{"compound": "Cd2Al2SiGeO8F2", "space_group": "C2, #5", "method": "HSE06", "calculated minimum direct energy gap [eV]": 4.451, "Hill-averaged shear modulus GH [GPa]": 63.23, "Young's modulus (Voigt–Reuss–Hill average) [GPa]": 164.3, "Voigt-Reuss-Hill Poisson ratio ν_VRH": 0.299, "speed of sound (longitudinal, polycrystalline) [km s⁻¹]": 6.542, "aggregate shear-wave velocity VS [km s⁻¹]": 3.502}
{"compound": "Sc4Y3N7", "space_group": "R3m, #160", "method": "GW (G0W0@r2SCAN)", "calculated minimum direct energy gap [eV]": 1.356}